Calculated properties

- gallium hafnium nitride (Ga3HfN4) (P3m1, no. 156): DFT (r2SCAN) unit-cell volume 94.16 Å³, number of formula units Z 1, volume per atom 11.77 Å³